Computed values

LuSi/c-BN (110) by r2SCAN => interface energy E_int 2.69 J m⁻²
TiCu2Al/Ge (111) by r2SCAN => interface energy E_int 0.51 J m⁻²